1. Al1 B4 Cr3 (Pmmm, No. 47): r²SCAN Cr RMS displacement per axis at 0 K 0.035 Å, Al RMS displacement per axis at 0 K 0.046 Å, B RMS displacement per axis at 0 K 0.051 Å
2. Bi1 Cu3 S4 (Pmn2<sub>1</sub>, No. 31), at 300 K: r²SCAN cutoff frequency for 50% of the phonon heat transport 36 1/cm, cutoff frequency for 90% of the phonon heat transport 120 1/cm